Simulation summary

[r²SCAN+rVV10] AgAuSe in Cmcm: volume of the unit cell = 272.8 Å³, number of atoms in the cell = 12
[PET-MAD-S 1.6 (machine-learned potential)] In5N2As2Sb in R3m: unit cell volume (hexagonal axes) = 715.2 Å³, number of formula units Z = 3
[GGA-PBEsol] InGaZnO4 in R3m: volume of the conventional unit cell (hexagonal axes) = 245.9 Å³, number of formula units Z = 3
[r²SCAN] Lu2MgZrS6 in C2/m: unit cell volume (Z = 2) = 452.8 Å³
[MACE-MPA-0 (machine-learned potential)] SnCSi2O8 in C2: cell volume V (Z = 2) = 303.4 Å³
[PET-MAD-S 1.6 (machine-learned potential)] In3AuAl2Sb6 in Pmm2: volume of the unit cell (12 atoms) = 384.6 Å³
[r²SCAN0] Ba3ZnSb2O9 in P63/mmc: volume of the conventional unit cell = 423.9 Å³, number of atoms in the cell = 30
[LDA] ordered PbS0.25Se0.75 in Imm2: cell volume = 524.3 Å³, number of atoms in the cell = 16
[MACE-MPA-0 (machine-learned potential)] SrLa3Si8 in C222: volume of the unit cell = 521.6 Å³, number of formula units Z = 2
[r²SCAN+rVV10] NaBaLaCl6 in P3: volume of the unit cell (Z = 1) = 230.7 Å³
[HSE06] Rb2HfClBr5 in I4mm: cell volume = 630.4 Å³, number of atoms in the cell = 18, volume per atom = 35.02 Å³
[r²SCAN] TiTaGe2Si2 in F222: conventional cell volume (24 atoms) = 361.8 Å³